Simulation summary

Crystal; Symmetry; Functional; Result
KLi2NiO2; #139; PET-OMat-S (machine-learned potential); "unit cell volume (12 atoms) 159.0 Å³; volume per atom 13.25 Å³"
O8Si2Sr2Zr; #100; PBE; unit cell volume (Z = 2) 388.1 Å³
CoNi3Si4; #26; PBEsol; "volume of the unit cell (16 atoms) 188.3 Å³; volume per atom 11.77 Å³"
Ba4H3N3Sr2; #12; PET-OMAD-S (machine-learned potential); "unit-cell volume 509.1 Å³; number of formula units Z 2; volume per atom 21.21 Å³"
LiPuBr6; C2/m; r2SCAN+rVV10; "volume of the conventional unit cell 487.8 Å³; number of atoms in the cell 16"
Mg3SeTe3Zn; #160; AM05; "unit cell volume (hexagonal axes) 734.7 Å³; number of atoms in the cell 24"
neodymium(III) telluride (Nd2Te3); #62; optB86b-vdW; volume of the conventional unit cell (Z = 4) 643.4 Å³
Li2NbO6Ta; #146; PBEsol; "volume of the unit cell (hexagonal axes) 332.6 Å³; number of atoms in the cell 30"